{"compound": "cubic Ba₂CaWO₆", "method": "DFT-PBEsol", "cell volume V [Å³]": 585.6, "number of atoms in the cell": 40}
{"compound": "Au3Al", "space_group": "Immm", "method": "DFT-PBEsol", "cell volume [Å³]": 133.3, "number of atoms in the cell": 8}
{"compound": "Bi2GeS4", "space_group": "R-3m", "method": "r2SCAN+D4", "conventional cell volume (hexagonal axes, 21 atoms) [Å³]": 516.8}
{"compound": "Al6 In1 O12 Y1", "space_group": "No. 1", "method": "DFT-PBE", "cell volume [Å³]": 222.0, "number of formula units Z": 1}
{"compound": "BaNCSCl", "space_group": "P21/m", "method": "SevenNet-l3i5 (machine-learned potential)", "unit cell volume (Z = 2) [Å³]": 245.5}
{"compound": "BeAlSiP3", "space_group": "Cc", "method": "DFT (r2SCAN)", "volume of the conventional unit cell (Z = 4) [Å³]": 430.5}
{"compound": "CaPdTeO6", "space_group": "P312", "method": "DFT-PBEsol", "conventional cell volume (9 atoms) [Å³]": 116.0}
{"compound": "PtNi2CuRu4", "space_group": "P4mm", "method": "DFT-PBEsol", "volume of the unit cell [Å³]": 101.1, "number of formula units Z": 1}
{"compound": "Ta2Mn3Si", "space_group": "R-3m", "method": "r2SCAN+rVV10", "unit cell volume (hexagonal axes) [Å³]": 238.9, "number of atoms in the cell": 18}
{"compound": "C6 Si5 Sn1", "space_group": "No. 8", "method": "GFN1-xTB (tight binding)", "unit cell volume [Å³]": 278.2, "number of formula units Z": 2, "volume per atom [Å³]": 11.59}
{"compound": "Mg2ZnCo2O5", "space_group": "Imm2", "method": "HISS", "unit-cell volume [Å³]": 236.3, "number of atoms in the cell": 20}
{"compound": "Ca2 Mg1 N1 Zn1", "space_group": "No. 123", "method": "SOGGA", "unit cell volume [Å³]": 99.77, "number of formula units Z": 1, "volume per atom [Å³]": 19.95}
{"compound": "Co1 Mg2 Na3 O6", "space_group": "No. 12", "method": "r2SCAN+U", "unit cell volume (Z = 2) [Å³]": 245.0}
{"compound": "Bi8 P1 Se3", "space_group": "No. 156", "method": "PBE+D3(BJ)", "cell volume (Z = 1) [Å³]": 349.3}
{"compound": "B4 Y1", "space_group": "No. 127", "method": "LAK", "unit cell volume (Z = 4) [Å³]": 204.8}
{"compound": "CsRb4F5", "space_group": "C2/m", "method": "r2SCAN+D3(BJ)-ATM", "conventional cell volume [Å³]": 459.8, "number of formula units Z": 2}
{"compound": "filled skutterudite CeFe₄P₁₂", "space_group": "No. 204", "method": "PBE0", "unit-cell volume (34 atoms) [Å³]": 461.0}
{"compound": "HfTi3Se8", "space_group": "P-43m", "method": "DFT (r2SCAN)", "volume of the conventional unit cell (12 atoms) [Å³]": 261.4}
{"compound": "211 MAX phase Ta₂AlC", "method": "DFT-PBE", "cell volume (8 atoms) [Å³]": 115.7}
{"compound": "Ba3RhSe5", "space_group": "P-62c", "method": "DFT (r2SCAN)", "volume of the unit cell [Å³]": 1025, "number of atoms in the cell": 36}
{"compound": "AgInTe2", "space_group": "Pmc21", "method": "SevenNet-l3i5 (machine-learned potential)", "cell volume V (8 atoms) [Å³]": 280.8}
{"compound": "Cu2 Mg1 Sn1 Te4", "space_group": "No. 121", "method": "r2SCAN+rVV10", "cell volume V (Z = 2) [Å³]": 472.3}
{"compound": "Ca1 Gd1 Tl2", "space_group": "No. 38", "method": "DFT (r2SCAN)", "volume of the unit cell (Z = 2) [Å³]": 235.0, "volume per atom [Å³]": 29.37}
{"compound": "O6 Sc1 Sn2 Ta1", "space_group": "No. 225", "method": "SevenNet-l3i5 (machine-learned potential)", "unit cell volume [Å³]": 545.8, "number of formula units Z": 4, "volume per atom [Å³]": 13.65}